Crystal & Space group & Case & Functional & Remark & Result \\
\hline
FeNiCuKrS$_{4}$ & C2/m, no. 12 & - & r2SCAN+rVV10 & - & energy of formation -0.4 eV/atom \\
Nb$_{2}$Rb$_{3}$AsSe$_{11}$ & Cc, no. 9 & - & HSEsol & - & energy of formation -0.8 eV/atom \\
Pd$_{4}$CaAs$_{2}$ & Cmmm, no. 65 & - & r2SCAN meta-GGA & - & absorption of a small sphere in water (400 to 700 nm) 21 μm²/μm³; absorption of a small sphere in water (700 to 1350 nm) 6.5 μm²/μm³ \\
W2S3Te & P2/m & sheet, 1 layer & PET-OMat-S+D3(BJ) (machine-learned potential) & - & cleavage energy 0.6 J/m2 \\
NaAgBaFeV2O8 & P3m1 & +1% biaxial strain in the (0001) plane & HSE06+BSE & doubtful: a missing or small moment may come from starting with too little spin, or none & energy of the lowest bright exciton 2.581 eV \\
Zn$_{3}$HfMg & Cmcm, no. 63 & - & r2SCAN meta-GGA & - & energy of formation -0.2 eV/atom \\
VRbFrSe$_{3}$ & C2/m, no. 12 & - & r2SCAN+rVV10 & - & sizes of spin moments (with spin-orbit coupling, V) 0.55 μB \\
ordered AuGaSe$_{1.5}$S$_{0.5}$ & C2, no. 5 & temperature: 300 K & r2SCAN meta-GGA & - & frequency below which heat is carried (50%) 20 cm-1; frequency below which heat is carried (90%) 99 cm-1 \\
usovite (Al$_{2}$MgCaBa$_{2}$F$_{14}$) & - & electrons as charge carriers & r2SCAN+SOC & - & Seebeck coefficient at 300 K (doping 1e+18 per cm³) -410 μV/K; Seebeck coefficient at 300 K (doping 1e+19 per cm³) -218 μV/K; Seebeck coefficient at 300 K (doping 1e+20 per cm³) -72 μV/K \\
MAX-phase Ti$_{2}$GaN(0001) on a rock-salt MgO(100) substrate & - & - & r2SCAN+rVV10 with HSE06 band edges & this method failed a lab check: a barrier's change between two metals on one substrate & electron barrier 2.54 eV; hole barrier 4.16 eV \\
Mo$_{3}$BeSe$_{4}$ & P1, no. 1 & - & r2SCAN meta-GGA & - & density 6.47 g/cm³; cohesive energy 4.42 eV/atom \\
ordered CuSn$_{0.5}$Si$_{0.5}$As$_{2}$ & I$\bar{4}$, no. 82 & - & r2SCAN meta-GGA & - & field gradient Vzz (Sn) -1.43 ×10²¹ V/m²; field gradient's asymmetry (Sn) 0.00; field gradient Vzz (Si) 0.31 ×10²¹ V/m²; field gradient's asymmetry (Si) 0.00; field gradient Vzz (As) -11.1 ×10²¹ V/m²; field gradient's asymmetry (As) 0.91 \\
CuAgAs2N4 & I-4 & - & r2SCAN meta-GGA & - & volume 12 Å³/atom \\
2H-tungsten(IV) sulfide & P6$_{3}$/mmc, no. 194 & tungsten vacancy neighboring an interstitial hydrogen atom & HSE06 hybrid DFT & another spin is within 0.1 eV & net spin moment (charge -1) 2 μB \\
LuIr2 & Fd-3m & - & r2SCAN meta-GGA & - & net moment 0.0 μB/atom \\
ordered AgIn$_{0.5}$Ga$_{0.5}$O$_{2}$ & P$\bar{3}$m1, no. 164 & - & r2SCAN meta-GGA & - & computed band gap 0.8 eV \\
Ir$_{3}$Fe & P4/mmm, no. 123 & - & r2SCAN meta-GGA & - & interband ε2 (0.5 eV) 165; interband ε2 (0.75 eV) 104; interband ε2 (1 eV) 82; interband ε2 (1.25 eV) 68; interband ε2 (1.5 eV) 54; interband ε2 (2 eV) 37 \\
Mg2FeSbO6 & P21/m & - & r2SCAN+U & - & computed least direct gap 2.78 eV; computed band gap with spin-orbit coupling 2.78 eV \\
C$_{12}$H$_{12}$F$_{4}$I$_{2}$N$_{2}$ & P$\bar{1}$, no. 2 & - & r2SCAN+rVV10 & - & electrons per atom (filled shells, I 5p) 4.8; band centre from the valence band top (filled shells, I 5p) -2.09 eV; electrons per atom (filled shells, F 2p) 5.2; band centre from the valence band top (filled shells, F 2p) -6.86 eV \\
Ga$_{5}$InSe$_{5}$S & Cm, no. 8 & P = 3 GPa & rVV10 & - & lowest optical phonon at the zone centre (negative if imaginary) 51.06 cm⁻¹ \\
In6Se3S2 & R-3m & - & r2SCAN+rVV10 & metallic, and in good metals electrons carry most of the heat & bulk over shear modulus 2.35; longitudinal sound speed 3.37 km/s; transverse sound speed 1.76 km/s; mean sound speed 1.97 km/s; Debye temperature 200 K; minimum lattice thermal conductivity 0.45 W/(m K) \\
GaSiS3 & P-31m & - & r2SCAN+rVV10 & - & mean phonon frequency (Ga) 136 cm-1; mean phonon frequency (Si) 397 cm-1; mean phonon frequency (S) 257 cm-1 \\
TiGdNaO$_{4}$ & Pbcm, no. 57 & (1 0 0)-oriented surface & HSE06, as a correction to r2SCAN+U+rVV10 & the crystal distorts in a learned potential & surface ionisation energy by HSE06 5.77 eV; surface electron affinity by HSE06 at the most stable face 1.53 eV \\
strontium chlorate (Sr(ClO$_{3}$)$_{2}$) & Fdd2, no. 43 & - & r2SCAN meta-GGA & - & field gradient Vzz (Sr) 3.10 ×10²¹ V/m²; field gradient's asymmetry (Sr) 0.27; quadrupole coupling size (Sr) 22.8 MHz; highest NQR line (Sr) 3.78 MHz; field gradient Vzz (Cl) -29.0 ×10²¹ V/m²; field gradient's asymmetry (Cl) 0.03 \\